compound & space group & functional & average volume per atom [Å^3/atom] \\
\hline
NbBF₈ & Fmm2 & r²SCAN & 14.5 \\